We ran r²SCAN+D3(BJ) on C5H8N4O4 (#9) and found that its cell volume V (84 atoms) is 757.3 Å³ and its volume per atom is 9.016 Å³.
We ran r²SCAN on Au4In3GaO8 (P-3m1) and found that its cell volume V is 224.8 Å³ and its number of formula units Z is 1.
We ran r²SCAN on Rh2CoIn (#225) and found that its cell volume V is 234.6 Å³ and its number of atoms in the cell is 16.
When InGa2P2Sb (#44) is calculated with r²SCAN, the cell volume V (12 atoms) is 296.3 Å³.
We ran r²SCAN on Mg2Cd2Se3S (#44) and found that its cell volume V is 338.8 Å³, its number of formula units Z is 2 and its volume per atom is 21.18 Å³.
When NbIrSi (#62) is calculated with GGA-PBEsol, the cell volume V (Z = 4) is 175.6 Å³.
We ran PET-OMat-S (machine-learned potential) on Mn2FeGe (Ama2) and found that its cell volume V (16 atoms) is 193.5 Å³.
We ran PET-OMat-S (machine-learned potential) on Fe2Zn3 (P-3m1) and found that its cell volume V is 74.27 Å³ and its number of atoms in the cell is 5.
When Ca6Cu14MgZn2Ag (#160) is calculated with PET-OMAD-S (machine-learned potential), the cell volume V (hexagonal axes, 72 atoms) is 1178 Å³.
When W3Ge2Si4 (#42) is calculated with GGA-PBE, the cell volume V (Z = 4) is 513.9 Å³.
We ran r²SCAN+rVV10 on NiAs2S4 (#55) and found that its cell volume V is 305.6 Å³ and its number of formula units Z is 2.
When KMg2Zn2As3 (#115) is calculated with r²SCAN, the cell volume V (Z = 1) is 187.0 Å³ and the volume per atom is 23.37 Å³.
When SrYZn2 (#123) is calculated with r²SCAN, the cell volume V (Z = 1) is 102.5 Å³.
We ran r²SCAN on Li2CuSn (#216) and found that its cell volume V (16 atoms) is 245.0 Å³ and its volume per atom is 15.31 Å³.
When CaLaPd2Ge4 (#38) is calculated with r²SCAN, the cell volume V (16 atoms) is 332.5 Å³ and the volume per atom is 20.78 Å³.
When zinc-blende Sn0.5Ge0.5 is calculated with GGA-PBEsol, the cell volume V is 228.0 Å³, the number of atoms in the cell is 8 and the volume per atom is 28.50 Å³.